Computed values

compound	symmetry	theory	result
Sr4MgAu	#11	r2SCAN	volume of the conventional unit cell (12 atoms) 486.7 Å³; volume per atom 40.56 Å³
HfMo2	#227	vdW-DF3-opt2	unit cell volume (24 atoms) 425.8 Å³
NaLiAs2S4	P1	r2SCAN	unit-cell volume 175.0 Å³; number of formula units Z 1
CdAl	#166	PBE+D3	conventional cell volume (hexagonal axes, Z = 3) 115.8 Å³
PtIn2	#225	PBE	volume of the unit cell 270.5 Å³; number of formula units Z 4
Ru2GeZn	#123	optB86b-vdW	unit cell volume 54.40 Å³; number of atoms in the cell 4
Sn3SeTe2	#164	PBE	conventional cell volume 188.8 Å³; number of formula units Z 1
Li2AuB2	P-6m2	r2SCAN	conventional cell volume (5 atoms) 57.20 Å³
BiAs3	R-3m	r²SCAN+rVV10	volume of the conventional unit cell (hexagonal axes) 629.3 Å³; number of atoms in the cell 24
Mg3SiTe	#166	r²SCAN+rVV10	cell volume V (hexagonal axes, Z = 6) 771.0 Å³; volume per atom 25.70 Å³
La3BiAl2O9	P4/mmm	MACE-MPA-0 (machine-learned potential)	unit-cell volume (Z = 1) 196.7 Å³
cubic RbBH4	F-43m	PBE	volume of the unit cell 348.2 Å³; number of formula units Z 4; volume per atom 14.51 Å³
Cs2Na2TiTe4	#21	MACE-MPA-0 (machine-learned potential)	unit cell volume (Z = 2) 785.5 Å³; volume per atom 43.64 Å³
Cu2Al3	P-3m1	PBE	unit cell volume 74.99 Å³; number of atoms in the cell 5; volume per atom 15.00 Å³
SbNTe	#14	HSE06+D3(BJ)	unit-cell volume (Z = 4) 389.2 Å³
ThB2C	#51	PBEsol	conventional cell volume 96.56 Å³; number of atoms in the cell 8
In3GaP3Sb	Pmm2	PBEsol	volume of the conventional unit cell 207.3 Å³; number of formula units Z 1
Y3AgZn2	#123	PET-OMat-S (machine-learned potential)	unit cell volume (Z = 1) 139.8 Å³
Zn2TeSe	P-4m2	SevenNet-0 (machine-learned potential)	cell volume (4 atoms) 106.2 Å³
Y2Co3NiP4	#115	r2SCAN	unit cell volume (10 atoms) 138.6 Å³
UCo3	#166	CHGNet 0.3.0 (machine-learned potential)	unit cell volume (hexagonal axes, 36 atoms) 482.2 Å³; volume per atom 13.39 Å³
Sn3Ge3SeS2Te3	Cm	rVV10	cell volume 681.6 Å³; number of formula units Z 2
KIn2Ga	F-43m	rVV10	volume of the unit cell (Z = 4) 443.8 Å³
CoCu2Al4	C2/m	PBEsol	volume of the conventional unit cell (14 atoms) 184.9 Å³; volume per atom 13.21 Å³